- NbOs₂ (Fd-3m): PET-OMat-S (machine-learned potential) unit-cell volume (Z = 8) 390.3 Å³
- H₆PdPt (R-3): HSE06 hybrid DFT unit-cell volume (hexagonal axes, Z = 3) 208.7 Å³
- MoNi₃Ti₄ (Pmm2): r2SCAN meta-GGA unit-cell volume (Z = 1) 114.4 Å³
- IrSn (Cmcm): r2SCAN meta-GGA unit-cell volume 155.3 Å³, number of formula units Z 4
- BeMoRu (Ima2): r²SCAN+rVV10 unit-cell volume (12 atoms) 144.7 Å³
- Ba₅Nb₂O₁₇Rb₃TiV (P1): r2SCAN meta-GGA unit-cell volume (29 atoms) 519.7 Å³
- LaFe2Ge2 (I4/mmm): rev-vdW-DF2 unit-cell volume 174.7 Å³, number of atoms in the cell 10
- Ag₂InSbSe₄ (Fmmm): SevenNet-0 (machine-learned potential) unit-cell volume (Z = 4) 754.4 Å³
- Al₂Ga₄PSb₅ (P3m1): DFT (PBEsol) unit-cell volume 326.0 Å³, number of formula units Z 1
- ZrSe2 (P42/nmc): vdW-DF-cx unit-cell volume 143.5 Å³, number of atoms in the cell 6, volume per atom 23.92 Å³
- FeRu₃ (I4/mmm): DFT (PBEsol) (remark: not the ground state) unit-cell volume (Z = 2) 101.4 Å³
- GeSi3 (P-4m2): PET-OMAD-S (machine-learned potential) unit-cell volume 82.40 Å³, number of atoms in the cell 4, volume per atom 20.60 Å³